DFT results

Q: What does DFT (r2SCAN) give for BaSr2Ca6 (P-6m2)?
A: The electrons per atom (filled shells, Ba 5p) is 6.0 and the band centre from the Fermi level (filled shells, Ba 5p) is -14.34 eV.